an optimally tuned hybrid (PBE-based) gives CsCuTeS3 (P2_13, No. 198) a tuned short-range exact-exchange mixing parameter of 27.4 % and a spread Ω of the Wannier function used in the optimal tuning of 2.44 Å².
an optimally tuned hybrid (PBE-based) predicts that ZnGa2GeN4 (Pmn2_1, No. 31) has a tuned short-range exact-exchange mixing parameter of 21.9 % and a spread Ω of the Wannier function used in the optimal tuning of 1.56 Å².
an optimally tuned hybrid (PBE-based) gives Ba3Lu2O6 (I4/mmm, No. 139) a tuned short-range exact-exchange mixing parameter of 25.5 % and a spread Ω of the Wannier function used in the optimal tuning of 1.54 Å².
an optimally tuned hybrid (PBE-based) gives Bi2S3 (R-3m) a tuned short-range exact-exchange mixing parameter of 17.9 % and a spread Ω of the Wannier function used in the optimal tuning of 4.32 Å².
an optimally tuned hybrid (PBE-based) gives Tl2HgSnSe4 (I-42m, No. 121) a tuned short-range exact-exchange mixing parameter of 25.4 % and a spread Ω of the Wannier function used in the optimal tuning of 3.25 Å².